DFT results

PdPt<sub>2</sub>Si in No. 69 by r²SCAN → unit cell volume (32 atoms) 464.3 Å³
C1b MnNiSb by r²SCAN → unit cell volume (12 atoms) 204.8 Å³
Dy2Al in Pnma by r²SCAN → unit cell volume (12 atoms) 313.2 Å³
Cd<sub>2</sub>O<sub>7</sub>SrTe<sub>2</sub> in No. 5 by r²SCAN → unit cell volume (24 atoms) 374.2 Å³